Calculations on La2Zr2O7 in Fd-3m with revPBE+D3 yield a unit-cell volume (Z = 8) of 1258 Å³. With r2SCAN+rVV10, we obtain for KAgSn2I6 in No. 146 a unit-cell volume (hexagonal axes) of 1199 Å³, a number of atoms in the cell of 30 and a volume per atom of 39.96 Å³. With LAK, we obtain for MgO in Fm-3m a unit-cell volume of 74.12 Å³, a number of atoms in the cell of 8 and a volume per atom of 9.265 Å³. Calculations on BaSr3Cu8(BO3)8 in No. 16 with r2SCAN+U yield a unit-cell volume of 554.4 Å³, a number of formula units Z of 1 and a volume per atom of 12.60 Å³.